## YSb [Cmcm], start: r²SCAN
G₀W₀@r²SCAN results
inelastic lifetime τ of 2 eV electrons in the G0W0 approximation: 10.1 fs
G0W0 electron inelastic mean free path at 2 eV: 4.2 nm
inelastic lifetime τ of 2 eV holes in the G0W0 approximation: 9.2 fs
G0W0 hole inelastic mean free path at 2 eV: 3.8 nm
G0W0 electron inelastic mean free path at 5 eV: 1.0 nm

## TiCuSn [P63mc], start: r²SCAN
G₀W₀@r²SCAN results
inelastic lifetime τ of 2 eV electrons in the G0W0 approximation: 2.1 fs
G0W0 electron inelastic mean free path at 2 eV: 0.6 nm
inelastic lifetime τ of 2 eV holes in the G0W0 approximation: 6.2 fs
G0W0 hole inelastic mean free path at 2 eV: 2.9 nm
G0W0 electron inelastic mean free path at 5 eV: 0.7 nm

## ordered HgSe$_{0.5}$S$_{0.5}$ [P-4m2]
G₀W₀@r²SCAN results
inelastic lifetime τ of 2 eV electrons in the G0W0 approximation: 29.6 fs
G0W0 electron inelastic mean free path at 2 eV: 19.0 nm
G0W0 electron inelastic mean free path at 5 eV: 6.6 nm
inelastic lifetime τ of 2 eV holes in the G0W0 approximation: 13.7 fs
G0W0 hole inelastic mean free path at 2 eV: 6.3 nm

## ScNb$_{3}$C$_{4}$ [Cmmm]
G₀W₀@r²SCAN results
inelastic lifetime τ of 2 eV electrons in the G0W0 approximation: 8.5 fs
G0W0 electron inelastic mean free path at 2 eV: 3.9 nm
G0W0 electron inelastic mean free path at 5 eV: 1.3 nm
inelastic lifetime τ of 2 eV holes in the G0W0 approximation: 12.8 fs
G0W0 hole inelastic mean free path at 2 eV: 7.7 nm